Simulation summary

* Pd (110)–monolayer SnS interface: r2SCAN+rVV10 (remark: the sheet didn't stay whole) unrelaxed work of separation W_sep 2.847 J/m^2, interfacial separation d_int 1.388 Å, WF of the contact 4.866 eV, vacuum level (VL) shift due to the added sheet -0.836 eV
* Ge1 Ta3 (#62): r2SCAN incompressibility 205 GPa
* Co1 Cu2 O2 Se2 Sr2 (#139): r2SCAN G 38.0 GPa, E 99.2 GPa, Poisson's ratio (μ) 0.30, D_calc 6.13 g/cm^3, bulk modulus under hydrostatic loading 79.8 GPa, universal anisotropy index A^U 0.56
* Bi2 O10 Se1 Te2 (#15): r2SCAN frequency of the strongest IR mode 601 cm-1, highest infrared intensity among the vibrational modes 2048 km/mol, total IR intensity 11998 km/mol, ωLO,max 895 cm-1